{"compound": "2H-TaSe₂", "method": "r2SCAN", "magnetic moment [μB/formula unit]": 0.00}